Simulation summary

When CaFeAsF (space group P4/nmm) is calculated with r2SCAN, the calculated band gap is 0.3 eV.
When HfTiTa2B4 (space group Pmm2) is calculated with r2SCAN, the formation energy is -0.9 eV/atom.
When pyrite-type MgTe2 (space group Pa-3) is calculated with r2SCAN0, the net magnetic moment is 0.0 μB/atom.
We ran r2SCAN on Ca1 Ge3 Zn4 (space group P4/mmm) and found that its plasma frequency is 3.10 eV, its rms Fermi velocity is 6.43 ×10⁵ m/s, its resistivity times mean free path is 35.7 ×10⁻¹⁶ Ω m², its lowest plasma frequency is 2.83 eV, its highest plasma frequency is 3.23 eV and its resistivity times mean free path along best axis is 35.1 ×10⁻¹⁶ Ω m².
When beryllium-site manganese (Mn_Be) in zinc-blende BeTe (growth conditions most conducive to defect formation) is calculated with r2SCAN with HSE06 band edges, the formation energy with Fermi level at valence band top (charge -1) is 3.23 eV and the formation energy with Fermi level at valence band top (charge -2) is 6.77 eV.
We ran r2SCAN on Ag6 O8 Re2 Se1 Te1 (space group P2₁) and found that its formation energy is -0.9 eV/atom.
We ran the study of adsorption in HSE06+D4 (starting from r2SCAN's structures) on the (112̄2) surface of Ga3 Hf5 (space group P6₃/mcm) and found that its adsorption energy of H by HSE06+D4 is -1.50 eV.
When Se1 Sr4 Te3 (space group P2/c) is calculated with r2SCAN+rVV10, the mean Bader basin volume (Sr) is 20.4 Å³, the mean Bader basin volume (Te) is 52.2 Å³ and the mean Bader basin volume (Se) is 44.6 Å³.